First-principles data

Q: What does r2SCAN give for Ba2CuZn (Amm2)?
A: The unit cell volume is 294.3 Å³ and the number of atoms in the cell is 8.